Calculated properties

Task: estimate the vdW-DF-C09 result for Cs$_2$LiAgTiTe$_4$ (P2, #3) (remark: doubtful: it includes the strain energy of another functional's geometry).
Answer: mixing enthalpy with respect to C222 Cs$_2$Li$_2$TiTe$_4$ and C222 Cs$_2$Ag$_2$TiTe$_4$ 2.181 meV atom⁻¹